DFT results

formula, functional, volume of the conventional unit cell [Å³], number of formula units Z, volume per atom [Å³]
PbCl2-type cadmium difluoride, r²SCAN, 144.8, 4, 12.07